{"compound": "CrK2Se4Zn2", "space_group": "C2/m", "method": "r²SCAN+rVV10", "energy above hull [meV/atom]": 8, "cohesive energy [eV/atom]": 3.23, "density [g/cm³]": 4.37}
{"compound": "Ti2NbZn3", "space_group": "P4/mmm", "method": "DFT (r2SCAN)", "shear modulus [GPa]": 71.9, "Young's modulus [GPa]": 182, "Poisson ratio": 0.26, "density [g/cm³]": 6.86, "hydrostatic bulk modulus [GPa]": 129, "universal anisotropy index": 1.2}